First-principles data

KUO2(AsO4) (Cmme) / GGA-PBE / net magnetic moment: 0.00 μB per formula unit
PuThRb2S4 (P2/m) / r2SCAN+rVV10 / net magnetic moment: 0.00 μB per formula unit
Zn5NiZr6 (Immm) / r2SCAN meta-GGA / net magnetic moment: 1.97 μB per formula unit
Co8NbRh15S32 (Cm) / r2SCAN meta-GGA / net magnetic moment: 1.70 μB per formula unit
Mo3NH3 (P-3m1) / r2SCAN meta-GGA / net magnetic moment: 0.00 μB per formula unit
Zn2BeNiS4 (I-42m) / r2SCAN meta-GGA (remark: another spin order may be lower) / net magnetic moment: 2.0 μB per formula unit
beta-AgI / r2SCAN meta-GGA / net magnetic moment: 0.00 μB per formula unit
Mn2K3O8 (R-3m) / GGA-PBEsol (remark: the magnetic order is undecided) / net magnetic moment: 1.00 μB per formula unit
IrRu2O6 (P4_2/mnm) / r2SCAN meta-GGA / net magnetic moment: 0.00 μB per formula unit
Re2Gd (P6_3/mmc) / r2SCAN meta-GGA / net magnetic moment: 6.97 μB per formula unit
Sn2MnLu (Pbam) / r2SCAN meta-GGA (remark: the magnetic order is undecided) / net magnetic moment: 0.00 μB per formula unit
Sr2AgReO6 (P21/c) / r2SCAN meta-GGA / net magnetic moment: 0.00 μB per formula unit
HfTi2Ni9 (Cmcm) / r2SCAN meta-GGA / net magnetic moment: 0.00 μB per formula unit
FeVB2O6 (R32) / r2SCAN+U / net magnetic moment: 0.00 μB per formula unit
CuMn15Se15I (Cm) / HSE06 hybrid DFT / net magnetic moment: 0.00 μB per formula unit
Zr2CrN (P-3m1) / HSE06 hybrid DFT / net magnetic moment: 0.00 μB per formula unit
VBrCl (Cm) / optB88-vdW / net magnetic moment: 0.00 μB per formula unit
ReCoO4 (Cmmm) / r2SCAN+U+rVV10 / net magnetic moment: 0.00 μB per formula unit
Hf4ZrC5 (I4/m) / r2SCAN meta-GGA / net magnetic moment: 0.00 μB per formula unit
Ti2GeO2 (Pmmn) / r2SCAN meta-GGA (remark: the magnetic order is undecided) / net magnetic moment: 0.00 μB per formula unit
L10 NiFe / HSE06 hybrid DFT / net magnetic moment: 3.59 μB per formula unit
InMnO3 (R3m) / GGA-PBE (remark: not the ground state) / net magnetic moment: 3.99 μB per formula unit
In5Hg5Sb6Te4 (P-4m2) / GGA-PBE / net magnetic moment: 0.00 μB per formula unit
AgCrO4 (P4/n) / r2SCAN+U / net magnetic moment: 0.00 μB per formula unit